MgV2O4 (Cm) by r2SCAN+U → vib. entropy (50 K) 2.8 J/(mol K), vib. entropy (100 K) 16.8 J/(mol K), vib. entropy (200 K) 63.0 J/(mol K), vib. entropy (298 K) 107.8 J/(mol K), vib. entropy (600 K) 211.4 J/(mol K), vib. entropy (1000 K) 296.1 J/(mol K)
quadruple perovskite PrCu3Fe4O12 by r2SCAN+U → heat capacity at constant volume (50 K) 36 J/(mol K), heat capacity at constant volume (100 K) 134 J/(mol K), heat capacity at constant volume (200 K) 296 J/(mol K), heat capacity at constant volume (298 K) 382 J/(mol K), heat capacity at constant volume (600 K) 464 J/(mol K), heat capacity at constant volume (1000 K) 486 J/(mol K)